[DFT (r2SCAN)] LaAgAsO (P4/nmm, no. 129): La 5d orbital occupancy per atom = 1.4, centre of gravity of the occupied La 5d states with respect to the Fermi energy = -3.60 eV, La 4f orbital occupancy per atom = 0.2, centre of gravity of the occupied La 4f states with respect to the Fermi energy = -2.65 eV, Ag 4d orbital occupancy per atom = 9.8, centre of gravity of the occupied Ag 4d states with respect to the Fermi energy = -4.56 eV
[r2SCAN+rVV10] TlInBr3 (P21/c): E_hull = 46 meV/atom, cohesive energy (E_coh) = 2.80 eV/atom, mass density = 5.32 g/cc, formation energy per atom including spin-orbit coupling = -0.873 eV/atom
[r2SCAN+rVV10 shifted to the HSE06 gap] SrCuSb (P63/mmc, no. 194): static index of refraction (electronic only) = 3.48, ion-clamped dielectric constant = 12.1, optical constant n at 589 nm = 5.77, static electronic birefringence = 0.479, optical birefringence at 589 nm = 0.634, direct absorption edge (α = 1 μm⁻¹) = 1.56 eV
[r2SCAN+rVV10] Bi2SnTe4 (R-3m), at 300 K: 50% thermal conductivity accumulation frequency = 27 cm⁻¹, 90% thermal conductivity accumulation frequency = 90 cm⁻¹
[DFT (r2SCAN)] Sb2GaN2As (P3m1, no. 156): frequency of the lowest Γ-point optical mode (negative values denote imaginary frequencies) = 71.44 cm⁻¹
[DFT (r2SCAN)] Ba2CuTeO6 (C2/m, no. 12): closest Te–O contact distance = 1.91 angstrom, closest Cu–O contact distance = 1.96 angstrom, closest Ba–O contact distance = 2.71 angstrom
[DFT (r2SCAN)] La2Ag (P4/mmm): PDOS(E_F) of lanthanum 5d orbitals per eV per atom of La = 1.32, PDOS(E_F) of lanthanum 4f orbitals per eV per atom of La = 0.14, PDOS(E_F) of silver 4d orbitals per eV per atom of Ag = 0.067
[DFT (r2SCAN)] Ra2HgF8 (Immm): saturation magnetization = 0.045 T, DOS spin polarization at E_F = 56 %
[r2SCAN+rVV10] PuH2Cl (R-3m, no. 166): incompressibility = 38 GPa
[isotropic Eliashberg theory in r2SCAN] PdP3 (Im-3, no. 204), spin-orbit: if heavy: isotropic Eliashberg T_c = 6.3 K
[r2SCAN+rVV10] NaPuSnBr6 (P-31c): E_hull = 45 meV/atom, cohesive energy (E_coh) = 3.40 eV/atom, mass density = 4.85 g/cc, formation energy per atom including spin-orbit coupling = -1.475 eV/atom
[DFT (r2SCAN)] La2Pd2Cu3 (C2/m, no. 12): elastic constant C11 = 132 GPa, elastic constant C12 = 64.7 GPa, elastic constant C13 = 51.4 GPa, elastic constant C22 = 125 GPa, elastic constant C23 = 59.7 GPa, elastic constant C33 = 94.3 GPa